Computed values

compound	space group	system	theory	result
Rh<sub>3</sub>RuY<sub>2</sub>Si<sub>4</sub>	P-4m2	-	r2SCAN meta-GGA	interband contribution to ε<sub>2</sub> at 3 eV 9.7; interband contribution to ε<sub>2</sub> at 5 eV 7.5
TiPb<sub>9</sub>O<sub>11</sub>	P4	-	HSE06+D3	calculated energy band gap 2.3 eV
sinoite (Si<sub>2</sub>ON<sub>2</sub>)	-	point defect S<sub>O</sub>, Δμ at the growth limit of lowest defect ΔH<sub>f</sub>	r²SCAN with HSE06 band edges	formation energy at the VBM for charge state -1 7.18 eV; formation energy at the VBM for charge state -2 12.67 eV; formation energy at the VBM for charge state -3 19.82 eV
(100) Cs<sub>3</sub>U<sub>2</sub>O<sub>10</sub>P surface	C2/c	terminated by O over Cs and, on the other side, terminated by O over O, O and CsUP	r2SCAN meta-GGA	γ<sub>avg</sub> 0.47 J/m^2; occupied surface-state energy relative to the VBM 0.48 eV; mean direction-averaged surface stress (tensile positive) 0.5 N/m